Calculated properties

At the r2SCAN level, monoclinic Ba$_5$SrPd$_4$ (space group C2/m) shows an energy above the convex hull of 53 meV/atom, an energy of cohesion of 3.30 eV per atom, an electronic density of states at the Fermi level N(E$_F$) of 0.46 per eV per atom, a bare Sommerfeld coefficient of 10.9 mJ/(mol K²) and a mass density of 5.03 g cm⁻³.
At the PBEsol+DMFT level, monoclinic CaNi$_3$ZnAl (space group P2/m) shows a γ of 9.216 mJ/(mol K²).
At the r2SCAN level, hexagonal Al$_4$SiC$_4$ shows a heat capacity at 50 K and constant volume of 4.5 J/(mol K), a heat capacity at 100 K and constant volume of 33.3 J/(mol K), a heat capacity at 200 K and constant volume of 97.2 J/(mol K), a heat capacity at 298 K and constant volume of 141.3 J/(mol K), a heat capacity at 600 K and constant volume of 196.2 J/(mol K) and a heat capacity at 1000 K and constant volume of 213.3 J/(mol K).
According to PBEsol+DMFT, LaMgNi2Ga2 (space group P-3m1) (at 9 GPa) has a γ of 8.880 mJ/(mol K²).
At the r2SCAN level, Ca2Pt7Ga12 (space group P-6) shows an energy above the convex hull of 18 meV/atom, an energy of cohesion of 4.46 eV per atom, an electronic density of states at the Fermi level N(E$_F$) of 0.25 per eV per atom, a bare Sommerfeld coefficient of 12.2 mJ/(mol K²), a mass density of 10.57 g cm⁻³ and a SOC-corrected formation energy of -0.726 eV per atom.
According to r²SCAN+U, Sr2YMn3O8 (space group P4/mmm) has an energy above the convex hull of 16 meV/atom, an electronic density of states at the Fermi level N(E$_F$) of 0.10 per eV per atom, a bare Sommerfeld coefficient of 3.4 mJ/(mol K²) and a mass density of 5.41 g cm⁻³.
According to r2SCAN, orthorhombic MgNi$_6$Zn$_6$ (space group Immm) has an energy above the convex hull of 82 meV/atom, an energy of cohesion of 3.13 eV per atom, an electronic density of states at the Fermi level N(E$_F$) of 0.50 per eV per atom, a bare Sommerfeld coefficient of 15.5 mJ/(mol K²) and a mass density of 7.68 g cm⁻³.
At the r2SCAN level, monoclinic VMoAs$_4$ (space group Cm) shows an energy above the convex hull of 0.0 meV/atom, an energy of cohesion of 3.98 eV per atom, an electronic density of states at the Fermi level N(E$_F$) of 0.27 per eV per atom, a bare Sommerfeld coefficient of 3.84 mJ/(mol K²) and a mass density of 7.46 g cm⁻³.
According to r2SCAN, tetragonal NbPt$_5$Zn (space group P4/mmm) has an energy above the convex hull of 57 meV/atom, an energy of cohesion of 5.78 eV per atom, an electronic density of states at the Fermi level N(E$_F$) of 0.33 per eV per atom, a bare Sommerfeld coefficient of 5.39 mJ/(mol K²), a mass density of 16.88 g cm⁻³ and a SOC-corrected formation energy of -0.557 eV per atom.
According to r²SCAN+U+rVV10, monoclinic K$_2$TlCu$_2$Cl$_6$ (space group C2/m) has an energy above the convex hull of 95 meV/atom, an electronic density of states at the Fermi level N(E$_F$) of 0.50 per eV per atom, a bare Sommerfeld coefficient of 12.9 mJ/(mol K²), a mass density of 3.32 g cm⁻³ and a SOC-corrected formation energy of -1.268 eV per atom.
According to PBEsol+DMFT, hexagonal Ru$_9$Rh (space group P$\bar{6}$m2) has a γ of 22.55 mJ/(mol K²).
According to r2SCAN, CoRhIr2 (space group Cm) has an energy above the convex hull of 27 meV/atom, an energy of cohesion of 6.10 eV per atom, an electronic density of states at the Fermi level N(E$_F$) of 0.89 per eV per atom, a bare Sommerfeld coefficient of 8.36 mJ/(mol K²), a mass density of 16.94 g cm⁻³ and a SOC-corrected formation energy of -0.002 eV per atom.
According to PBEsol+DMFT, cubic Hf$_2$VPt (space group Fm$\bar{3}$m) has a γ of 29.636 mJ/(mol K²).
According to r2SCAN, orthorhombic SrGeOSe$_2$ (space group P2$_1$2$_1$2$_1$) has a vibrational contribution to the entropy at 50 K of 26.5 J/(mol K), a vibrational contribution to the entropy at 100 K of 67.5 J/(mol K), a vibrational contribution to the entropy at 200 K of 128.5 J/(mol K), a vibrational contribution to the entropy at 298 K of 170.5 J/(mol K), a vibrational contribution to the entropy at 600 K of 251.5 J/(mol K) and a vibrational contribution to the entropy at 1000 K of 313.5 J/(mol K).
According to r2SCAN, monoclinic La$_2$Ag$_3$Au$_2$ (space group C2/m) has an energy above the convex hull of 7 meV/atom, an energy of cohesion of 3.87 eV per atom, an electronic density of states at the Fermi level N(E$_F$) of 0.57 per eV per atom, a bare Sommerfeld coefficient of 9.45 mJ/(mol K²), a mass density of 10.13 g cm⁻³ and a SOC-corrected formation energy of -0.548 eV per atom.
At the r2SCAN level, tetragonal Sr$_5$Ga$_3$ (space group I4/mcm) shows an energy above the convex hull of 12 meV/atom, an energy of cohesion of 2.56 eV per atom, an electronic density of states at the Fermi level N(E$_F$) of 0.57 per eV per atom, a bare Sommerfeld coefficient of 10.80 mJ/(mol K²) and a mass density of 3.79 g cm⁻³.
At the r²SCAN+U, quasi-harmonic to first order, at constant pressure, with the electrons' part, if any level, Ni2IO6 (space group Pnnm) shows a constant-pressure heat capacity C$_p$ at 300 K calculated with r2SCAN+U of 171.9 J/(mol K).
At the PET-OMAD-S (machine-learned potential) level, cubic Ta$_3$Rh (space group Pm$\bar{3}$n) shows a softest optical mode frequency at q = 0 (negative if unstable) of 94.89 1/cm, an average linear thermal expansion coefficient at 300 K of 6.069 ppm/°C, a Grüneisen coefficient at a temperature of 300 K of 1.597, a heat capacity at 300 K under constant pressure of 97.16 J/(mol K) and a S(298.15 K) of 152.56 J/(mol K).
At the r2SCAN level, monoclinic Ca$_2$RhCu (space group P2$_1$/m) shows an energy above the convex hull of 35 meV/atom, an energy of cohesion of 3.65 eV per atom, an electronic density of states at the Fermi level N(E$_F$) of 0.39 per eV per atom, a bare Sommerfeld coefficient of 3.64 mJ/(mol K²) and a mass density of 4.50 g cm⁻³.
According to r2SCAN, rhombohedral Sc$_2$GeN (space group R$\bar{3}$m) has an energy above the convex hull of 115 meV/atom, an energy of cohesion of 5.60 eV per atom, an electronic density of states at the Fermi level N(E$_F$) of 0.26 per eV per atom, a bare Sommerfeld coefficient of 2.44 mJ/(mol K²) and a mass density of 4.78 g cm⁻³.
At the r2SCAN level, rhombohedral UY3Li4S8 (space group R-3m, rhombohedral) shows an energy above the convex hull of 20 meV/atom, an energy of cohesion of 5.00 eV per atom, an electronic density of states at the Fermi level N(E$_F$) of 0.05 per eV per atom, a bare Sommerfeld coefficient of 1.8 mJ/(mol K²), a mass density of 3.95 g cm⁻³ and a SOC-corrected formation energy of -2.012 eV per atom.
At the r²SCAN+rVV10 level, monoclinic La$_5$Te$_7$ (space group C2/m) shows an energy above the convex hull of 42 meV/atom, an energy of cohesion of 5.06 eV per atom, an electronic density of states at the Fermi level N(E$_F$) of 0.17 per eV per atom, a bare Sommerfeld coefficient of 4.9 mJ/(mol K²), a mass density of 6.02 g cm⁻³ and a SOC-corrected formation energy of -1.829 eV per atom.
According to r2SCAN, cubic Rh$_2$TiAl (space group Fm$\bar{3}$m) has an energy above the convex hull of 18 meV/atom, an energy of cohesion of 5.85 eV per atom, an electronic density of states at the Fermi level N(E$_F$) of 0.72 per eV per atom, a bare Sommerfeld coefficient of 6.80 mJ/(mol K²) and a mass density of 8.31 g cm⁻³.
According to r2SCAN, cubic U$_4$PdGa$_{12}$ (space group Im$\bar{3}$m) has an energy above the convex hull of 0.0 meV/atom, an energy of cohesion of 4.01 eV per atom, an electronic density of states at the Fermi level N(E$_F$) of 0.34 per eV per atom, a bare Sommerfeld coefficient of 13.4 mJ/(mol K²), a mass density of 9.84 g cm⁻³ and a SOC-corrected formation energy of -0.473 eV per atom.